First-principles data

Co3CuN (space group Pm-3m) by PBE -> volume of the unit cell (5 atoms) 52.20 Å³
SrMg3Ge2 (space group Pn-3m) by r2SCAN -> cell volume (12 atoms) 314.2 Å³
BaCoF4 (space group Cmc2_1) by HSEsol -> cell volume 349.9 Å³, number of formula units Z 4, volume per atom 14.58 Å³
WMoSTe3 (space group Imm2) by LDA -> unit-cell volume (24 atoms) 546.2 Å³
Pt3CdGa2 (space group P4/mmm) by r2SCAN -> volume of the conventional unit cell 93.90 Å³, number of formula units Z 1
Au by revPBE -> cell volume V 74.49 Å³, number of atoms in the cell 4
CrVF4 (space group C2/m) by r2SCAN+rVV10 -> volume of the conventional unit cell 149.6 Å³, number of formula units Z 2
Ba3SrTaNbO9 (space group P3m1) by r2SCAN -> unit cell volume (15 atoms) 234.7 Å³
CuCoS2 (space group R-3m) by r2SCAN -> cell volume (hexagonal axes) 192.5 Å³, number of formula units Z 3
NbF5 (space group P4/n) by rev-vdW-DF2 -> unit-cell volume 166.8 Å³, number of formula units Z 2
PtNi3Si4 (space group R3) by SevenNet-0 (machine-learned potential) -> volume of the conventional unit cell (hexagonal axes) 294.7 Å³, number of formula units Z 3
K2AlCl4F (space group P4/mmm) by r2SCAN+rVV10 -> unit cell volume 192.3 Å³, number of atoms in the cell 8, volume per atom 24.04 Å³
Zn2BC2 (space group I4/mmm) by PET-OMat-S (machine-learned potential) -> volume of the conventional unit cell (Z = 2) 107.8 Å³
Ag7AuAlGeSb (space group Cm) by r2SCAN -> cell volume (22 atoms) 394.1 Å³, volume per atom 17.91 Å³
GaAlP2 (space group P-4m2) by PET-OMAD-S (machine-learned potential) -> cell volume V 81.17 Å³, number of formula units Z 1
ZrMoN2 (space group P-6m2) by PET-MAD-S 1.6 (machine-learned potential) -> unit cell volume (Z = 1) 43.35 Å³
HfTiAg2 (space group Cmm2) by LDA -> unit cell volume 135.6 Å³, number of formula units Z 2
Sc6Ru5Zn (space group Immm) by r2SCAN -> volume of the conventional unit cell (Z = 2) 397.2 Å³
Pd3SnO8 (space group P2/m) by r2SCAN -> unit cell volume (24 atoms) 295.0 Å³
SnZnSe2 (space group R3m) by PET-MAD-S 1.6+D3(BJ) (machine-learned potential) -> conventional cell volume (hexagonal axes, Z = 3) 327.6 Å³
Ga2Al5As2Sb5 (space group R3m) by HSE06 -> volume of the conventional unit cell (hexagonal axes, 42 atoms) 1149 Å³
SrPd2In2 (space group I4/mmm) by PBEsol -> unit cell volume 235.0 Å³, number of atoms in the cell 10
GeTe2 (space group Pa-3) by r2SCAN -> unit-cell volume (Z = 4) 374.3 Å³
InGeGaTe3 (space group Fmm2) by PBEsol -> unit cell volume (24 atoms) 638.9 Å³
Na3Hg2In3Te8 (space group P-4) by SCAN+rVV10 -> cell volume 584.0 Å³, number of atoms in the cell 16, volume per atom 36.50 Å³
Cs2NaInF6 (space group Fm-3m) by HSE06 -> conventional cell volume 723.4 Å³, number of atoms in the cell 40, volume per atom 18.09 Å³
Au5Ag4Zn4 (space group I4/m) by PBEsol -> unit cell volume (26 atoms) 414.2 Å³, volume per atom 15.93 Å³
Sc7BiO4Se8 (space group I4mm) by PBEsol -> volume of the unit cell (Z = 2) 769.2 Å³
ZrTi2TaN4 (space group P4mm) by PBEsol -> unit cell volume (Z = 1) 82.33 Å³, volume per atom 10.29 Å³
Ba3Lu4O9 (space group R32) by PBE -> unit-cell volume (hexagonal axes, Z = 3) 793.9 Å³, volume per atom 16.54 Å³
CaAg2(CO3)2 (space group R-3) by r2SCAN -> cell volume V (hexagonal axes) 412.8 Å³, number of atoms in the cell 33
LiGeP (space group P3m1) by SCAN -> cell volume 57.36 Å³, number of formula units Z 1